Calculated properties

- orthorhombic Ca₂Pb (Pnma): HSE06 calculated VBM–CBM gap 0.36 eV; vs expt.: band gap 0.46 eV (PbCl2 type)
- cubic Sr₂TiSnO₆ (Fm3̄m), 1 + 1 superlattice: optB86b-vdW calculated VBM–CBM gap 3.04 eV